DFT results

| Compound | Space group | Method | Result |
|---|---|---|---|
| C9H5N | P-1, No. 2 | r2SCAN+D3(BJ) | volume of the conventional unit cell 324.9 Å³; number of atoms in the cell 30 |
| Pt2PdCoSi4 | Pm, No. 6 | PET-OMat-S (machine-learned potential) | volume of the conventional unit cell (Z = 1) 114.6 Å³ |
| Ag2CdSiSTe3 | Cm, No. 8 | r²SCAN | volume of the conventional unit cell (Z = 2) 462.8 Å³ |
| Hf4Ru3Rh | I4/mmm, No. 139 | r²SCAN | volume of the conventional unit cell 271.0 Å³; number of formula units Z 2 |